First-principles data

Crystal & Space group & Method & Remark & Formation energy from the elements [eV/atom] & measured \\
\hline
Bi2Ge3S3Te3 & R3m & MS1 & doubtful: it includes the strain energy of another functional's geometry & -0.06 & - \\
Nb₄V₂Mo₃ & P3̄m1, no. 164 & r2SCAN & - & -0.06 & - \\
MnTi3S8 & R-3m & r²SCAN+rVV10 & - & -1.31 & - \\
KLi₂CeBr₆ & R3, no. 146 & r²SCAN+U & - & -1.97 & - \\
beta-HfB₂O₅ & - & r2SCAN & - & -3.04 & - \\
Mg₂Ir₅InB₂ & P4/mbm, no. 127 & r2SCAN & - & -0.47 & - \\
YbAl2 & Fd-3m & PBE+D3 & - & -0.44 & - \\
In2CO & P-4m2 & r2SCAN & - & -0.33 & - \\
RbBeSb & Pnma & r²SCAN+rVV10 & - & -0.35 & - \\
B2 PdAl & Pm-3m & PBE & - & -0.86 & PdAl (phase not stated): formation enthalpy -39 kcal/mol (298 K) \\
InScCl₆ & C2, no. 5 & r2SCAN & doubtful: it includes the strain energy of another functional's geometry & -1.89 & - \\
Pd₂PtGe₂ & Cmc2₁, no. 36 & r2SCAN & - & -0.41 & - \\
FePdAs & P4/nmm, no. 129 & r2SCAN & - & -0.18 & - \\
BaIrPd₂In₄ & R3̄m, no. 166 & r2SCAN & - & -0.50 & - \\
δ-yttrium sulfide & - & LAK & - & -2.38 & formation enthalpy -1180 kJ/mol (298 K) \\
Ag₂GeSSe₂ & Cmc2₁, no. 36 & PBEsol & - & -0.17 & - \\